With r²SCAN+rVV10 shifted to the HSE06 gap, we obtain for ClH₂HgN in Pmma a refractive index at 589 nm (along a) of 2.01, a refractive index at 589 nm (along b) of 1.91 and a refractive index at 589 nm (along c) of 1.90.